Simulation summary

- TbIrSi3 [I4mm, #107]: HSE06 undoped thermopower at 300 K with ∇T along a 2 uV/K, undoped thermopower at 600 K with ∇T along a 4 uV/K, undoped thermopower at 900 K with ∇T along a 3 uV/K, intrinsic S_cc(300 K) 3 uV/K, intrinsic S_cc(600 K) 7 uV/K, intrinsic S_cc(900 K) 10 uV/K
- CZTS [I-4, #82]: r2SCAN with spin–orbit coupling (remark: The undoped crystal's own electrons and holes change the coefficient by 10 μV/K or more up to 10¹⁸ per cm³ at 600 K and up to 10¹⁹ at 900 K, and the second set's often at heavier doping and lower temperature too. Those values, of which some even have their sign reversed, hang on the gap, and on giving electrons and holes the same relaxation time. r2SCAN usually makes a gap too narrow. HSE06 gives these bands a gap of 1.32 eV) thermoelectric power of the undoped crystal at 300 K -575 uV/K, thermoelectric power of the undoped crystal at 600 K -266 uV/K, thermoelectric power of the undoped crystal at 900 K -166 uV/K